{"formula": "LiMn2O4", "sg": "Imma", "xc": "PET-OMat-S (machine-learned potential)", "remark": "not the ground state", "unit cell volume (Z = 4) [Å³]": 289.3, "volume per atom [Å³]": 10.33}
{"formula": "WMoSi₂C₄", "sg": "P3m1, #156", "xc": "HSE06", "unit cell volume (8 atoms) [Å³]": 90.80}
{"formula": "AgHg₂AlSe₂S₂", "sg": "Cm, #8", "xc": "r²SCAN", "volume of the conventional unit cell [Å³]": 405.0, "number of formula units Z": 2}
{"formula": "alpha-quartz GeO2", "sg": "P3121", "xc": "r2SCAN0", "unit cell volume (9 atoms) [Å³]": 121.8, "volume per atom [Å³]": 13.53}